{"formula": "tetragonal CuZnHgBS4", "sg": "I-4", "xc": "r²SCAN", "harmonic mean of the directional hole effective masses [m_0]": 0.741, "maximum zone-centre phonon frequency ω_max of the modelled cell [1/cm]": 627.2}
{"formula": "monoclinic SrZrP2O8", "sg": "C2/m", "xc": "GGA-PBEsol", "remark": "doubtful", "harmonic mean of the directional hole effective masses [m_0]": 5.295}
{"formula": "orthorhombic Li2PdS2 (lithium palladium sulfide)", "sg": "Cmc21", "xc": "vdW-DF3-opt1", "harmonic mean of the directional hole effective masses [m_0]": 0.884}
{"formula": "BaPb2Zr3O9", "sg": "C2", "xc": "GGA-PBEsol", "remark": "doubtful", "harmonic mean of the directional hole effective masses [m_0]": 2.178}
{"formula": "trigonal CaRhO6Br", "sg": "P312", "case": "lattice fixed to that of SrRhO6Br", "xc": "GGA-PBEsol", "harmonic mean of the directional hole effective masses [m_0]": 1.247, "polycrystalline shear modulus in the Voigt-Reuss-Hill approximation [GPa]": 40.68, "Hill-averaged Young's modulus [GPa]": 103.0, "c11 [GPa]": 200.1, "c12 [GPa]": 76.68}
{"formula": "triclinic BeAg2SiTe3S", "sg": "P1", "xc": "PBEsol+D3", "harmonic mean of the directional hole effective masses [m_0]": 0.231}
{"formula": "SbS2", "sg": "C2/m", "case": "+3% biaxial strain in the (001) plane, other dimensions held", "xc": "LDA", "remark": "doubtful", "harmonic mean of the directional hole effective masses [m_0]": 0.441}
{"formula": "MgHgZn3Te5", "sg": "Imm2", "xc": "v2-sregTM", "harmonic mean of the directional hole effective masses [m_0]": 0.250}
{"formula": "monoclinic K4AuBr2Cl", "sg": "P2/m", "xc": "r²SCAN", "remark": "doubtful", "harmonic mean of the directional hole effective masses [m_0]": 1.893}
{"formula": "trigonal MgCd2Zn3Te6 (magnesium cadmium zinc telluride)", "sg": "P3m1", "xc": "mBEEF", "harmonic mean of the directional hole effective masses [m_0]": 0.332}
{"formula": "monoclinic BaHfSn2O7 (barium hafnium tin oxide)", "sg": "C2", "xc": "HSE", "harmonic mean of the directional hole effective masses [m_0]": 2.011}
{"formula": "monoclinic Cu2CdTiSTe3", "sg": "Cm", "xc": "r²SCAN", "harmonic mean of the directional hole effective masses [m_0]": 0.477}
{"formula": "orthorhombic BeZnS2 (beryllium zinc sulfide)", "sg": "Pmn21", "xc": "OFR2", "remark": "doubtful", "harmonic mean of the directional hole effective masses [m_0]": 0.741}
{"formula": "orthorhombic Ba2MgBi2 intermetallic", "sg": "Cmc21", "case": "uniaxially strained by -2.4% along [010], zero transverse strain", "xc": "GGA-PBEsol", "harmonic mean of the directional hole effective masses [m_0]": 0.221, "strain-induced change in total energy [meV atom⁻¹]": 3.660, "σ (uniaxial, tension positive) [GPa]": -1.178}
{"formula": "orthorhombic C4H6N2S2Sn", "sg": "Pmmn", "case": "at 2 gigapascals", "xc": "HSE06+D3", "remark": "doubtful", "harmonic mean of the directional hole effective masses [m_0]": 2.908}
{"formula": "rhombohedral TlYTe2 (thallium yttrium telluride)", "sg": "R3m", "xc": "vdW-DF3-opt1", "harmonic mean of the directional hole effective masses [m_0]": 0.218, "polycrystalline shear modulus in the Voigt-Reuss-Hill approximation [GPa]": 18.56, "Hill-averaged Young's modulus [GPa]": 47.43, "c11 [GPa]": 55.35, "c12 [GPa]": 22.05}
{"formula": "cubic NaCaHgSb (sodium calcium mercury antimonide)", "sg": "F-43m", "xc": "WC", "harmonic mean of the directional hole effective masses [m_0]": 0.150}